1. C₂NbTi in No. 194: PBEsol density 6.55 g/cm³, states at Fermi level 0.53 per eV per atom
2. LaZn in No. 221, -1.5% equibiaxial strain in (110): PBE computed band gap 0.00 eV [measured: unstrained LaZn (B2, Pm-3m): band gap 0 eV (a metal, no gap)]
3. NiPt, thin film exposing the (100) face, approximately 9 Å thick, {111} in cubic notation, with ruthenium replacing the outermost platinum: PBE density of states within about 0.2 eV of the Fermi level 1.665 states/eV per atom, spin polarisation near the Fermi level -24.28 %, largest spin moment on one atom 0.847 μB
4. sederholmite (nickel monoselenide): a study of an altermagnet's splitting in HSE06 (with r²SCAN's k-mesh correction) (remark: from a coarse k-mesh) mean altermagnetic splitting in HSE06 0.521 eV
5. BrClGdI in No. 36: r²SCAN+rVV10 exfoliation energy 14.2 meV/Å²
6. technetium(III) bromide in No. 70: r²SCAN+rVV10 net moment 0.50 μB per atom
7. AlAs₂B in No. 115: PBEsol on HSE06 bands+SOC (remark: doubtful) hole mobility at 300 K (mean over directions) 829.5 cm²/(V s), hole mobility at 300 K (along c) 759.2 cm²/(V s), hole mobility at 300 K (normal to the strained plane) 759.2 cm²/(V s)
8. Au₂BiTl in No. 38: r2SCAN net moment 0.00 μB per atom